Calculations on the Pd-In compound Pd2In in Pnma (T = 300 K) with DFT-r2SCAN yield a median mean free path of heat-carrying phonons of 6.4 nm, a median speed of heat-carrying phonons of 1.7 km/s and a κ-weighted median phonon relaxation time of 3.2 ps.
Calculations on CeHf7O16 in P-1 (at 300 K) with DFT-r2SCAN yield a median mean free path of heat-carrying phonons of 30 nm, a median speed of heat-carrying phonons of 2.8 km/s and a κ-weighted median phonon relaxation time of 10 ps.
Calculations on ZnMn2GeO6 in R3 (T = 600 K) with r2SCAN+U yield a median mean free path of heat-carrying phonons of 18 nm, a median speed of heat-carrying phonons of 3.6 km/s and a κ-weighted median phonon relaxation time of 4.4 ps.
With r2SCAN+rVV10, we obtain for Rb2Se3 in Cmc21 (at 300 K) a median mean free path of heat-carrying phonons of 11 nm, a median speed of heat-carrying phonons of 1.4 km/s and a κ-weighted median phonon relaxation time of 7.1 ps.
With DFT-r2SCAN, we obtain for yttrium scandium nitride (YSc2N3) in P-3m1 (T = 300 K) a median mean free path of heat-carrying phonons of 40 nm, a median speed of heat-carrying phonons of 4.6 km/s and a κ-weighted median phonon relaxation time of 9.8 ps.
With r2SCAN+U, we obtain for Mn(CO3)2 in P2_1/c (T = 600 K) a median mean free path of heat-carrying phonons of 9.8 nm, a median speed of heat-carrying phonons of 3.7 km/s and a κ-weighted median phonon relaxation time of 2.8 ps.
Calculations on SnAs2O4 in P21/c (at 300 K) with DFT-r2SCAN yield a median mean free path of heat-carrying phonons of 11 nm, a median speed of heat-carrying phonons of 1.7 km/s and a κ-weighted median phonon relaxation time of 6.4 ps.
Calculations on potassium manganese bromide (KMnBr3) in Pnma (T = 300 K) with r2SCAN+U+rVV10 yield a median mean free path of heat-carrying phonons of 7.1 nm, a median speed of heat-carrying phonons of 1.5 km/s and a κ-weighted median phonon relaxation time of 4.4 ps.
Calculations on thallium palladium oxide (TlPd3O4) in Fm-3m (T = 600 K) with DFT-r2SCAN yield a median mean free path of heat-carrying phonons of 12 nm, a median speed of heat-carrying phonons of 1.9 km/s and a κ-weighted median phonon relaxation time of 7.4 ps.
With r2SCAN+U, we obtain for lithium chromium tungsten oxide (LiCrW2O8) in C2/c (T = 600 K) a median mean free path of heat-carrying phonons of 14 nm, a median speed of heat-carrying phonons of 2.8 km/s and a κ-weighted median phonon relaxation time of 4.4 ps.
Calculations on SnSi2O6 in C2/c (T = 600 K) with DFT-r2SCAN yield a median mean free path of heat-carrying phonons of 27 nm, a median speed of heat-carrying phonons of 3.5 km/s and a κ-weighted median phonon relaxation time of 7.2 ps.
Calculations on PdTiO4 in Cmmm (at 300 K) with DFT-r2SCAN yield a median mean free path of heat-carrying phonons of 28 nm, a median speed of heat-carrying phonons of 4.1 km/s and a κ-weighted median phonon relaxation time of 6.1 ps.
Calculations on Au7P10I in P-31m (T = 300 K) with DFT-r2SCAN yield a median mean free path of heat-carrying phonons of 19 nm, a median speed of heat-carrying phonons of 1.6 km/s and a κ-weighted median phonon relaxation time of 13 ps.